| Compound | Space group | Method | Remark | Magnetic moment [μB per formula unit] |
|---|---|---|---|---|
| Ca2In3MnS8 | R-3m | GGA-PBEsol | another spin order may be lower | 4.00 |